Simulation summary

## NaZr₂VF₁₁ (C2/m)
r2SCAN+U results
electron mass parallel to the c-axis: 2.1 m_0

## C₉H₁₂N₆OS (P1̄)
r2SCAN+rVV10 results
electron effective mass at 15° from the a axis: 1.3 m_0
electron effective mass me* (13° off the b-axis): 4.6 m_0
electron effective mass at 6° from c*: 11 m_0

## BaYAuTe₂S (Cmcm)
r2SCAN+rVV10 results
electron effective mass along the a axis: 0.36 m_0
electron mass parallel to the c-axis: 0.79 m_0
effective electron mass in the b direction: 0.89 m_0

## AgFe₂Br₈ (C2/m)
r2SCAN+U+rVV10 results
electron effective mass at 15° from the a axis: 7.0 m_0
effective electron mass in the b direction: 8.3 m_0
electron effective mass at 15° from c*: 9.3 m_0